Crystal	Space group	Method	Remark	Result
tetragonal Cs$_2$UO$_4$	No. 139	HSE06	-	unit cell volume 291.8 Å³; number of atoms in the cell 14
BaSnRhGe2	Fmm2	PBEsol	-	unit cell volume 447.3 Å³; number of formula units Z 4
orthorhombic TaMoW$_2$	No. 47	r2SCAN	-	unit cell volume 65.25 Å³; number of atoms in the cell 4
Ag8Ba16O32PrSc7	No. 139	r2SCAN	-	unit cell volume 2355 Å³; number of atoms in the cell 128
trigonal HfW$_3$Se$_5$Te$_3$	No. 156	LDA	-	unit cell volume 262.3 Å³; number of formula units Z 1; volume per atom 21.85 Å³
orthorhombic Rb$_2$Cu$_2$TeSe	No. 38	r2SCAN	-	unit cell volume 427.2 Å³; number of formula units Z 2; volume per atom 35.60 Å³
rhombohedral K$_6$MgTa$_2$(PO$_4$)$_6$	No. 148	r²SCAN+rVV10	-	unit cell volume (hexagonal axes, Z = 3) 1775 Å³; volume per atom 15.17 Å³
trigonal Mg$_6$Ga$_{10}$Al	No. 162	r2SCAN	-	unit cell volume 319.4 Å³; number of formula units Z 1
1T-VCl2	P-3m1	PBE+D3(BJ)	not the ground state	unit cell volume (Z = 1) 63.15 Å³
monoclinic LiBaAsP$_6$	No. 11	r2SCAN	-	unit cell volume 441.4 Å³; number of formula units Z 2
triclinic In$_2$GaAlSb$_2$As$_2$	No. 1	r2SCAN	-	unit cell volume 228.4 Å³; number of formula units Z 1
monoclinic ordered In$_{0.2}$Al$_{0.8}$N	No. 4	r²SCAN+rVV10	-	unit cell volume 224.6 Å³; number of atoms in the cell 20